First-principles data

Formula  Symmetry  Case  Functional  red–green coordinate a*  b* value  C*ab  Flat-surface solar absorptance [%]  Light transmittance τv of a layer of thickness 200 nm under daylight illumination [%]  Hyperbolic window width ΔE [eV]
Cs4K3GaAs2  C2/m  wavelength: 555, thickness: 200  r2SCAN  -1  -18  18  65  12  0.22